Crystal	Space group	Case	Method	Remark	Result
Si2S3Se	P-1, no. 2	P-1 order with 50% unlike pairs	PET-OMat-S (machine-learned potential)	doubtful: it includes the strain energy of another functional's geometry	formation enthalpy -0.61 eV per atom
NaLiTiCl6	R-3	-	r2SCAN+rVV10	-	modulus of elasticity in shear 12 GPa; Young's modulus E 30 GPa
Nb2Au	I4/mcm, no. 140	-	DFT-PBEsol	without LO-TO splitting	top zone-centre optical mode 266 cm⁻¹
Y3InO6	R-3, no. 148	Mg_Y defect	r2SCAN with HSE06 band edges	further charges may be stable	zero-phonon energy for electron capture at a centre of charge 0 4.01 eV; relaxation energy for electron capture in charge state 0 1.08 eV; average phonon energy ⟨ħω⟩ for electron trapping at a defect of charge 0 48 meV; lower bound on the electron–phonon coupling strength (Huang–Rhys S) for electron capture at defect charge 0 22.4; classical barrier for nonradiative electron capture in the 0 charge state 2.00 eV; vertical emission energy for radiative electron capture by the 0 state 2.93 eV
Ti6LiZn2Sn3	C2/m, no. 12	-	SG4	-	average volume per atom 16.8 Å^3/atom
UAu2Al(001)	Pnma, no. 62	terminated by 2 Au over UAl	DFT-r2SCAN	-	work function 3.69 eV
HgZn3Se4	P-4m2, no. 115	-	DFT-HSE06	-	average electron effective mass 0.10 m0
BaCaMgSbP	Cmc21	-	r2SCAN and r2SCAN+rVV10	signs depend on the cell's orientation	lattice-mediated part of the Pockels coefficient r33 2.60 pm/V; lattice-mediated part of the Pockels coefficient r13 -1.08 pm/V; lattice-mediated part of the Pockels coefficient r42 -0.84 pm/V; lattice-mediated part of the Pockels coefficient r23 0.95 pm/V; lattice-mediated part of the Pockels coefficient r51 -0.33 pm/V
Ag6Pd	R-3, no. 148	-	r2SCAN+rVV10	-	average volume per atom 16.5 Å^3/atom
Pr12MgNi6	Im-3	(411) surface, no spin	DFT-r2SCAN	-	specific surface energy 1.00 J/m2
HoRh	Pm-3m	-	DFT-r2SCAN	-	average Bader charge of Ho 1.49 e; average Bader charge of Rh -1.49 e
PbEu2SnTe4	P4/mmm, no. 123	-	r2SCAN+rVV10	-	net magnetization 0.00 μB/atom
MgCdCu2	I4/mmm	on the lattice of MgAgCu2	DFT-r2SCAN	-	300 K lattice-scattering resistivity in the basal plane 5.173 uOhm cm; c-axis ρe-ph at room temperature 5.420 uOhm cm; electron-phonon coupling parameter 0.290; electron MFP at room temperature 17.54 nm
TaOBr3	Aem2, no. 39	-	rev-vdW-DF2	-	average electron effective mass 2.84 m0
Ag6BiPS6	R3, no. 146	-	DFT (LDA)	-	calculated smallest valence-to-conduction band gap at the same k-point 1.384 eV
RbLi2SbBr6	R-3, no. 148	+1.6% biaxial strain in the (0001) plane, other dimensions held	DFT-HSE06	-	lowest zone-centre optic mode frequency (negative when imaginary) 35.11 cm⁻¹